Calculated properties

Calculations on Li3Se4 (P-6m2) with r²SCAN+rVV10 yield a volume of the unit cell (Z = 1) of 144.3 Å³.
With Stillinger-Weber (force field), we obtain for Cd2HgZnTe4 (Pm) a volume of the unit cell of 259.3 Å³ and a number of formula units Z of 1.
Calculations on TlPaO3 (Pm-3m) with r²SCAN yield a volume of the unit cell of 83.90 Å³ and a number of formula units Z of 1.
With EAM (force field), we obtain for Fe3Co3Pt2 (P4mm) (remark: doubtful: it relaxed to a cell whose proportions differ from the given one's by over 8%) a volume of the unit cell of 94.96 Å³ and a number of atoms in the cell of 8.